{"formula": "L21 TbCu₂In", "xc": "r²SCAN", "Tb 5d projected DOS at the Fermi level (states/eV per Tb atom)": 0.63, "Cu 3d projected DOS at the Fermi level (states/eV per Cu atom)": 0.086, "In 5s projected DOS at the Fermi level (states/eV per In atom)": 0.014, "In 5p projected DOS at the Fermi level (states/eV per In atom)": 0.33}
{"formula": "orthorhombic Ba₃Pd₂As₂", "sg": "Immm, #71", "xc": "r2SCAN+rVV10", "Ba 5d projected DOS at the Fermi level (states/eV per Ba atom)": 0.25, "Pd 4d projected DOS at the Fermi level (states/eV per Pd atom)": 0.29, "As 4s projected DOS at the Fermi level (states/eV per As atom)": 0.005, "As 4p projected DOS at the Fermi level (states/eV per As atom)": 0.30}